Computed values

1. MnPtF₆ (space group R3̄): r2SCAN+U minimum Pt–F interatomic distance 1.95 angstrom, minimum Mn–F interatomic distance 2.09 angstrom